Simulation summary

With r2SCAN+U, we obtain for Ba₃Co₃(TeO₆)(PO₄)₂ (space group P321, No. 150) a Co-site μ_spin magnitude (incl. SOC) of 2.49 Bohr magnetons.
Calculations on Co₃Ni₄Ir₂ (space group C2/m, No. 12) with r²SCAN yield a Co-site μ_spin magnitude (incl. SOC) of 2.05 Bohr magnetons, a Ni-site μ_spin magnitude (incl. SOC) of 0.84 Bohr magnetons, an Ir-site μ_spin magnitude (incl. SOC) of 0.84 Bohr magnetons and a total spin mag. moment incl. SO coupling of 10.60 μB per formula unit.
Calculations on TlOs(SO₄)₂ (space group C2/m, No. 12) with r²SCAN yield an Os-site μ_spin magnitude (incl. SOC) of 0.49 Bohr magnetons.
Calculations on Eu₂BN₂I (space group P2₁/m, No. 11) with r²SCAN yield a Eu-site μ_spin magnitude (incl. SOC) of 6.66 Bohr magnetons and a total spin mag. moment incl. SO coupling of 13.95 μB per formula unit.
Calculations on FePt3Cu2 (space group Cmmm) with r²SCAN yield a Fe-site μ_spin magnitude (incl. SOC) of 3.45 Bohr magnetons and a Pt-site μ_spin magnitude (incl. SOC) of 0.12 Bohr magnetons.
Calculations on Sc4BiSb2 (space group I-42d) with r²SCAN yield a Sc-site μ_spin magnitude (incl. SOC) of 0.50 Bohr magnetons and a total spin mag. moment incl. SO coupling of 2.99 μB per formula unit.
With r²SCAN, we obtain for VCoPt₃ (space group C2/c, No. 15) a V-site μ_spin magnitude (incl. SOC) of 1.11 Bohr magnetons and a Co-site μ_spin magnitude (incl. SOC) of 2.10 Bohr magnetons.
Calculations on RbCeTeCl₂ (space group Cmcm, No. 63) with r2SCAN+rVV10 yield a Ce-site μ_spin magnitude (incl. SOC) of 0.99 Bohr magnetons.